Simulation summary

LaYMg2 (#225) by r2SCAN -> energy above hull (E_hull) 3 meV atom⁻¹, cohesive energy per atom 2.98 eV atom⁻¹, D(EF) 1.16 per eV per atom, bare electronic specific heat coefficient γ 10.88 mJ/(mol K²), ρ 3.88 g/cc
Ti3TaIr2 (P4/mmm) by r2SCAN -> energy above hull (E_hull) 85 meV atom⁻¹, cohesive energy per atom 6.71 eV atom⁻¹, D(EF) 0.66 per eV per atom, bare electronic specific heat coefficient γ 9.36 mJ/(mol K²), ρ 12.56 g/cc, DFT+SOC formation energy -0.663 eV atom⁻¹
Ti2AuN (Cmcm) by r2SCAN -> energy above hull (E_hull) 0.0 meV atom⁻¹, cohesive energy per atom 5.65 eV atom⁻¹, D(EF) 0.36 per eV per atom, bare electronic specific heat coefficient γ 3.36 mJ/(mol K²), ρ 9.60 g/cc, DFT+SOC formation energy -1.278 eV atom⁻¹
Cs2Cu3ZnF12 (#166) by r2SCAN -> energy above hull (E_hull) 0.0 meV atom⁻¹, cohesive energy per atom 3.65 eV atom⁻¹, D(EF) 0.24 per eV per atom, bare electronic specific heat coefficient γ 10.1 mJ/(mol K²), ρ 4.65 g/cc
Cs5SrBr6 (#12) by r²SCAN+rVV10 -> energy above hull (E_hull) 87 meV atom⁻¹, cohesive energy per atom 3.16 eV atom⁻¹, D(EF) 0.32 per eV per atom, bare electronic specific heat coefficient γ 9.1 mJ/(mol K²), ρ 3.78 g/cc
Y3FeGa3Ge2 (#189) by r2SCAN -> energy above hull (E_hull) 60 meV atom⁻¹, cohesive energy per atom 4.38 eV atom⁻¹, D(EF) 0.18 per eV per atom, bare electronic specific heat coefficient γ 3.69 mJ/(mol K²), ρ 6.43 g/cc
Y2Sc3Pt2 (#12) by r2SCAN -> energy above hull (E_hull) 61 meV atom⁻¹, cohesive energy per atom 5.37 eV atom⁻¹, D(EF) 1.00 per eV per atom, bare electronic specific heat coefficient γ 16.45 mJ/(mol K²), ρ 7.09 g/cc, DFT+SOC formation energy -0.843 eV atom⁻¹
Y2Rh5AgGe2 (#127) by r2SCAN -> energy above hull (E_hull) 67 meV atom⁻¹, cohesive energy per atom 5.31 eV atom⁻¹, D(EF) 0.42 per eV per atom, bare electronic specific heat coefficient γ 9.9 mJ/(mol K²), ρ 9.30 g/cc
Y5Mg4Zn (P4/mmm) by r2SCAN -> energy above hull (E_hull) 5 meV atom⁻¹, cohesive energy per atom 3.05 eV atom⁻¹, D(EF) 0.85 per eV per atom, bare electronic specific heat coefficient γ 20.1 mJ/(mol K²), ρ 3.78 g/cc
Yb5CuSn3 (#193) by r2SCAN -> energy above hull (E_hull) 43 meV atom⁻¹, cohesive energy per atom 3.28 eV atom⁻¹, D(EF) 2.16 per eV per atom, bare electronic specific heat coefficient γ 45.90 mJ/(mol K²), ρ 8.88 g/cc, DFT+SOC formation energy -0.660 eV atom⁻¹
LaZrPd4Al2 (#187) by r2SCAN -> energy above hull (E_hull) 28 meV atom⁻¹, cohesive energy per atom 5.00 eV atom⁻¹, D(EF) 0.71 per eV per atom, bare electronic specific heat coefficient γ 13.28 mJ/(mol K²), ρ 7.82 g/cc
YbIrSi (Pnma) by r2SCAN -> energy above hull (E_hull) 0.0 meV atom⁻¹, cohesive energy per atom 5.62 eV atom⁻¹, D(EF) 1.54 per eV per atom, bare electronic specific heat coefficient γ 10.89 mJ/(mol K²), ρ 12.48 g/cc, DFT+SOC formation energy -1.041 eV atom⁻¹
GdPdPtIn (#186) by r2SCAN -> energy above hull (E_hull) 0.0 meV atom⁻¹, cohesive energy per atom 5.00 eV atom⁻¹, D(EF) 0.52 per eV per atom, bare electronic specific heat coefficient γ 4.92 mJ/(mol K²), ρ 11.62 g/cc, DFT+SOC formation energy -0.937 eV atom⁻¹
Pt7In (#225) by r2SCAN -> energy above hull (E_hull) 1 meV atom⁻¹, cohesive energy per atom 5.49 eV atom⁻¹, D(EF) 1.21 per eV per atom, bare electronic specific heat coefficient γ 22.72 mJ/(mol K²), ρ 19.55 g/cc, DFT+SOC formation energy -0.200 eV atom⁻¹
Nb3Cr3N (#227) by r2SCAN -> energy above hull (E_hull) 107 meV atom⁻¹, cohesive energy per atom 5.28 eV atom⁻¹, D(EF) 0.69 per eV per atom, bare electronic specific heat coefficient γ 11.34 mJ/(mol K²), ρ 7.92 g/cc
MgCuGa (#62) by r2SCAN -> energy above hull (E_hull) 38 meV atom⁻¹, cohesive energy per atom 3.00 eV atom⁻¹, D(EF) 0.29 per eV per atom, bare electronic specific heat coefficient γ 2.04 mJ/(mol K²), ρ 5.51 g/cc
Rh2ZrSi (Cmcm) by r2SCAN -> energy above hull (E_hull) 22 meV atom⁻¹, cohesive energy per atom 6.34 eV atom⁻¹, D(EF) 0.52 per eV per atom, bare electronic specific heat coefficient γ 4.88 mJ/(mol K²), ρ 8.80 g/cc
LaIn2S4 (#63) by r2SCAN -> energy above hull (E_hull) 83 meV atom⁻¹, cohesive energy per atom 4.24 eV atom⁻¹, D(EF) 0.24 per eV per atom, bare electronic specific heat coefficient γ 3.99 mJ/(mol K²), ρ 5.06 g/cc
La8Co3Zn2 (#10) by r2SCAN -> energy above hull (E_hull) 117 meV atom⁻¹, cohesive energy per atom 3.77 eV atom⁻¹, D(EF) 0.67 per eV per atom, bare electronic specific heat coefficient γ 20.7 mJ/(mol K²), ρ 6.18 g/cc
Y3Ag2 (Pbam) by r2SCAN -> energy above hull (E_hull) 32 meV atom⁻¹, cohesive energy per atom 3.85 eV atom⁻¹, D(EF) 0.78 per eV per atom, bare electronic specific heat coefficient γ 9.15 mJ/(mol K²), ρ 6.08 g/cc
PbZr2O2 (#139) by r2SCAN -> energy above hull (E_hull) 106 meV atom⁻¹, cohesive energy per atom 6.25 eV atom⁻¹, D(EF) 0.48 per eV per atom, bare electronic specific heat coefficient γ 5.60 mJ/(mol K²), ρ 8.58 g/cc, DFT+SOC formation energy -2.290 eV atom⁻¹
La2Ni2Ga (P4/mbm) by r2SCAN -> energy above hull (E_hull) 64 meV atom⁻¹, cohesive energy per atom 4.41 eV atom⁻¹, D(EF) 0.69 per eV per atom, bare electronic specific heat coefficient γ 8.15 mJ/(mol K²), ρ 7.30 g/cc
BaBiOsO6 (#149) by r2SCAN -> energy above hull (E_hull) 50 meV atom⁻¹, cohesive energy per atom 4.91 eV atom⁻¹, D(EF) 0.47 per eV per atom, bare electronic specific heat coefficient γ 9.99 mJ/(mol K²), ρ 6.94 g/cc, DFT+SOC formation energy -1.582 eV atom⁻¹
GdCr2Si2 (I4/mmm) by r2SCAN -> energy above hull (E_hull) 0.0 meV atom⁻¹, cohesive energy per atom 4.61 eV atom⁻¹, D(EF) 0.45 per eV per atom, bare electronic specific heat coefficient γ 5.30 mJ/(mol K²), ρ 6.12 g/cc